AgFeF4 (Cmmm) was studied in PBE+U, where its unit-cell volume (12 atoms) equals 182.1 Å³ and its volume per atom equals 15.18 Å³.
francium plutonium bromide (Fr₂PuBr₆) (Fm3̄m, no. 225) was studied in r2SCAN+U, where its cell volume V (Z = 4) equals 1437 Å³.
silver oxide (AgO) (P4₂/mmc, no. 131) was studied in DFT (LDA), where its volume of the conventional unit cell equals 55.81 Å³, its number of formula units Z equals 2 and its volume per atom equals 13.95 Å³.
silver niobium selenide (AgNbSe₃) (Cmcm, no. 63) was studied in DFT-r2SCAN, where its unit-cell volume equals 428.6 Å³ and its number of formula units Z equals 4.
Within SevenNet-l3i5 (machine-learned potential), cesium iridium fluoride (Cs₃IrF₆) (C2/m, no. 12) is found to have a cell volume V (20 atoms) of 446.9 Å³.
Within DFT-PBEsol, MnCo7 (Im-3m) is found to have a volume of the unit cell (16 atoms) of 172.6 Å³.
Within DFT-PBEsol, barium strontium oxide (Ba₃SrO₄) (Pm3̄m, no. 221) is found to have a conventional cell volume of 158.5 Å³ and a number of formula units Z of 1.
Within DFT-PBEsol, Zr₃GeP (Cmcm, no. 63) is found to have a conventional cell volume (20 atoms) of 388.2 Å³.